Simulation summary

crystal & space group & method & remark & result \\
\hline
tetragonal AlFeBi2O6 & P4/mmm & HSEsol & another spin order may be lower & magnetic moment per formula unit 5.00 μB \\
Mn3AuZn2 & Cmmm & r2SCAN & another spin order may be lower & net moment 11.72 μB/formula unit \\
Au5Zn4Al & P4/mmm & r2SCAN & - & magnetic moment 0.00 μB per formula unit \\
Nb$_{2}$CaAs$_{2}$P & P-3m1, No. 164 & PBE & - & total spin moment per formula unit 0.00 μB \\